Compound; Space group; Functional; Unit cell volume (hexagonal axes) [Å³]; Number of atoms in the cell
TmAgS2; No. 166; DFT (r2SCAN); 250.2; 12